compound, symmetry, case, method, remark, result
zinc-blende GeSi, -, "Mn_{i} defect, at the chemical potential limit most favorable to the defect", r²SCAN with HSE06 band edges, -, formation energy in the +2 charge state with the Fermi level at the valence band maximum 1.76 eV; formation energy in the +1 charge state with the Fermi level at the valence band maximum 1.95 eV; formation energy in the 0 charge state with the Fermi level at the valence band maximum 2.65 eV; formation energy in the -1 charge state with the Fermi level at the valence band maximum 3.81 eV
ZrO2, Pca21, interstitial Mg, HSE, further charges may be stable, E(+2/+1) - E_VBM 4.76 eV; E_CBM - E(+2/+1) 0.74 eV
ScPd5Pt6, Immm, -, r²SCAN, -, partial DOS of Sc 3d states at EF per eV and Sc atom 0.16; partial DOS of Pd 4d states at EF per eV and Pd atom 1.28; partial DOS of Pt 5d states at EF per eV and Pt atom 1.34
Zr3IBr7, P3m1, -, HSE, -, calculated single-layer band gap 1.52 eV